Simulation summary

Ca2TiO4 (I4/mmm) by DFT-HSE06 -> total spin moment 0.00 μB per formula unit
MnFe2Co2Ni7 (P-4m2) by DFT (LDA) (remark: another spin order may be lower) -> total spin moment 15.05 μB per formula unit